DFT results

SbTeCl (P3m1) by r2SCAN+rVV10 → electron effective mass m_n* (density of states) 0.23 m₀, N_c at 300 K 2.8e+18 cm⁻³, energy separation to the next conduction band 0.70 eV, effective mass of a hole (m*_h) 0.71 m₀, hole DOS effective mass 0.81 m₀, 300 K effective density of valence-band states N_V 1.8e+19 cm⁻³
2D heterostructure arsenene/SnSb2Te4 by HSE06 with r2SCAN's spin-orbit shift → theoretical band gap of the bottom layer 0.585 eV, theoretical band gap of the top layer 2.117 eV
Ag2BaSiSe2Te2 (No. 42), +2% uniaxial deformation along [001] by HSE06 → V/N 29.7 Å3/atom
CdBr2(0001) [4H polytype]/CdCl2(0001) stack by r2SCAN+rVV10 → work per unit area to separate the interface into two free surfaces 0.215 J/m2, minimum distance across the interface d_min 3.79 Å, dipole-induced potential shift at the interface 0.0693 eV
Al2TeSe2 (I41md), Te on Al's site by r2SCAN+rVV10 with HSE06 band edges (remark: further charges may be stable) → unpaired electron count at charge +1 0.00, unpaired electron count at charge 0 1, unpaired electron count at charge -1 0.00, unpaired electron count at charge -3 0.00
Cu4Sr2GeP3 (No. 115) by r2SCAN → Young's modulus E 114 GPa, Poisson coefficient 0.29, mass per unit volume 5.78 g/cm3, bulk modulus (K) 90.8 GPa
PtRh3B2 (No. 6) by r2SCAN → average QTAIM charge of Rh -0.05 e, average QTAIM charge of Pt -0.35 e, average QTAIM charge of B 0.25 e
TlCdBr2F (P21/m) by r2SCAN+rVV10 → electric field gradient V_zz at Tl 5.90 ×10²¹ V/m², EFG asymmetry (Tl) 0.48, electric field gradient V_zz at Cd 2.30 ×10²¹ V/m², EFG asymmetry (Cd) 0.36, electric field gradient V_zz at F 4.07 ×10²¹ V/m², EFG asymmetry (F) 0.06